Calculated properties

Task: estimate the r²SCAN + SOC result for n-type conduction in Cd2GeSiAs4 in I-4 (remark: The undoped crystal's own electrons and holes change the coefficient by 10 μV/K or more up to 10¹⁸ per cm³ at 900 K, and the second set's often at heavier doping and lower temperature too. Those values hang on the gap, and on giving electrons and holes the same relaxation time. r2SCAN usually makes a gap too narrow. HSE06 gives these bands a gap of 1.01 eV).
Answer: thermoelectric power (TEP) at 900 K with doping of 1e+18 per cubic centimetre -310 uV/K, thermoelectric power (TEP) at 900 K with doping of 1e+19 per cubic centimetre -181 uV/K and thermoelectric power (TEP) at 900 K with doping of 1e+20 per cubic centimetre -133 uV/K

Task: estimate the r2SCAN result for Zn5Ti3 in I4/mmm.
Answer: plasma energy ħω_p 3.39 eV, Fermi velocity vF (rms) 4.10 ×10⁵ m/s, ρ0 × λ 18.7 ×10⁻¹⁶ Ω m², ħω_p,min 2.45 eV, ωp,max 3.78 eV and ρλ product along the best axis 15.5 ×10⁻¹⁶ Ω m²

Q: What does r²SCAN+rVV10 give for KAuCl2 in R-3m?
A: The electron effective mass m* is 0.59 m_e.

Task: estimate the HSE06 result for GaHg2AgTe4 in I-42m.
Answer: computed Eg (direct) 0.60 eV and computed energy gap including spin-orbit interaction 0.32 eV